First-principles data

- IrPtZn4Ge2 in No. 187: DFT (r2SCAN) shear modulus 44.2 GPa, Young's modulus 120 GPa, Poisson ratio 0.36, density 10.6 g/cm³, hydrostatic bulk modulus 140 GPa, universal anisotropy index 1.4
- Li8N2Te in No. 109: DFT (r2SCAN) shear modulus 39.6 GPa, Young's modulus 94.0 GPa, Poisson ratio 0.19, density 2.68 g/cm³, hydrostatic bulk modulus 50.1 GPa, universal anisotropy index 0.02
- RbH3P2O6 in No. 2: r2SCAN+rVV10 shear modulus 11 GPa, Young's modulus 28 GPa
- CuAgAu6 in No. 123: DFT (r2SCAN) shear modulus 23.1 GPa, Young's modulus 65.8 GPa, Poisson ratio 0.43, density 16.7 g/cm³, hydrostatic bulk modulus 147 GPa, universal anisotropy index 1.2